[r2SCAN] trigonal Be35MoO36 (No. 156): unit cell volume (Z = 1) = 509.8 Å³, volume per atom = 7.080 Å³